DFT results

Compound	Space group	Theory	Unit-cell volume (Z = 2) [Å³]	Volume per atom [Å³]
monoclinic Tl$_{2}$ZnI$_{4}$	P2$_{1}$, monoclinic	AM05	543.1	38.79